Simulation summary

Sc2GaY2N5 (space group I4/mmm, no. 139) / PET-MAD-S 1.6 (machine-learned potential) / cell volume (Z = 2): 251.4 Å³
LuIrBi (space group F-43m, no. 216) / r2SCAN+rVV10 / unit-cell volume (12 atoms): 280.8 Å³ / volume per atom: 23.40 Å³
Kr (space group Im-3m, no. 229) / r2SCAN+rVV10 / unit cell volume: 88.75 Å³ / number of atoms in the cell: 2 / volume per atom: 44.37 Å³
LaClAt2 (space group R3m, no. 160) / HSE06+D3 / volume of the conventional unit cell (hexagonal axes): 480.5 Å³ / number of atoms in the cell: 12 / volume per atom: 40.04 Å³
Ru3Co4 (space group C2/m) / DFT (LDA) / volume of the unit cell: 157.0 Å³ / number of atoms in the cell: 14
CsMgKTe2 (space group C2/m, no. 12) / DFT-HSE06 / unit cell volume (20 atoms): 880.3 Å³
Nb6Mo5Pt (space group Immm, no. 71) / DFT-r2SCAN / unit cell volume (24 atoms): 399.6 Å³
CmH2I (space group R-3m, no. 166) / r2SCAN+rVV10 / cell volume (hexagonal axes, 24 atoms): 445.4 Å³ / volume per atom: 18.56 Å³
ThPo (space group P63/mmc, no. 194) / r2SCAN+rVV10 / cell volume V: 133.2 Å³ / number of formula units Z: 2
AgBO2 (space group Cc) / DFT-r2SCAN / unit cell volume (16 atoms): 228.6 Å³
PdS (space group P42/mmc, no. 131) / DFT-r2SCAN / unit-cell volume (Z = 2): 75.53 Å³ / volume per atom: 18.88 Å³
CsKTeCl4I2 (space group I-4m2, no. 119) / SevenNet-l3i5 (machine-learned potential) / cell volume: 684.6 Å³ / number of formula units Z: 2 / volume per atom: 38.03 Å³